Computed values

1. rhombohedral PbZrO$_{3}$ (No. 160): LDA theoretical band gap 3.02 eV
2. tetragonal Ba$_{2}$AuTl (No. 123): r2SCAN theoretical band gap 0.00 eV